Computed values

Within rVV10, AlB5N4Sb2 [P3m1] is found to have a conventional cell volume (12 atoms) of 153.4 Å³.